Calculated properties

Fe₃Rh₃Pd₂ intermetallic in Immm, orthorhombic by r²SCAN => E_f -0.14 eV atom⁻¹
Zr₂TiBi intermetallic in Cmcm, orthorhombic by PBEsol => E_f -0.17 eV atom⁻¹
Nb8In in I4/mmm by r²SCAN => E_f -0.01 eV atom⁻¹
indium chromium oxide (InCrO₃) in Pnma, orthorhombic by r2SCAN+U+rVV10 => E_f -2.14 eV atom⁻¹
copper nickel antimonide (CuNi₅Sb₂) in I4/mmm, tetragonal by MACE-MPA-0 (machine-learned potential) => E_f -0.10 eV atom⁻¹
Hf2NbRu3 in P4/mmm by r²SCAN => E_f -0.65 eV atom⁻¹
bismuth palladium indium sulfide (BiPdIn₂S₆) in P2₁/m, monoclinic by r2SCAN+rVV10 => E_f -0.48 eV atom⁻¹
cadmium strontium bromide (Cd₂SrBr₆) in P6̄2m, hexagonal by r²SCAN => E_f -1.43 eV atom⁻¹
C₁₉H₁₈O in Cc, monoclinic by r2SCAN+rVV10 => E_f -0.02 eV atom⁻¹
GeSi₄Sn₃ in R3, rhombohedral by r²SCAN => E_f 0.32 eV atom⁻¹
FrHTe in Amm2 by r2SCAN+rVV10 => E_f -0.68 eV atom⁻¹
erbium nickel germanide (ErNiGe₃) in Cmmm, orthorhombic by r²SCAN => E_f -0.59 eV atom⁻¹